compound & symmetry & system & theory & remark & specific surface energy [J/m²] \\
\hline
Zr₆Rh₂N(001) surface & C2/m, monoclinic & Zr-terminated, with Rh beneath & r2SCAN & - & 1.73 \\
Hf₂Ge(101) surface & I4/mcm, tetragonal & 4.1 Å film & PBEsol & - & 2.13 \\
La3CS2 & Fddd & (103) surface & r2SCAN & - & 0.64 \\
ZrAu(101) surface & P4/mmm, tetragonal & 9.8 Å film & SCAN+rVV10 & - & 1.77 \\
Hf₂TaN₄(100) surface & Fd3̄m, cubic & - & r2SCAN & - & 1.57 \\
MoTe₁₆Se₇O₅₆(201̄) surface & Cm, monoclinic & - & r²SCAN+rVV10 & - & 0.35 \\
BaCa2P2 & P-3m1 & (10-11) surface & r²SCAN+rVV10 & - & 0.61 \\
Mg4RhAu2Ag & R-3m & (11-20) surface, 11.3 Å film & HSE06 & doubtful: it includes the strain energy of another functional's geometry & 1.03 \\
SrRh₂P₂(103) surface & I4/mmm, tetragonal & Rh-terminated, with P beneath & r2SCAN & - & 0.80 \\
UFe₄Sn₂(100) surface & P4₂/mnm, tetragonal & 3.5 Å film & PBEsol & - & 1.26 \\
Ga₂Ge₂O₇(010) surface & P2₁/c, monoclinic & O-terminated, with O and Ga beneath & r2SCAN & - & 1.07 \\
WSTe(001) surface & F4̄3m, cubic & 10.2 Å film & r²SCAN+D3(BJ) & - & 0.64 \\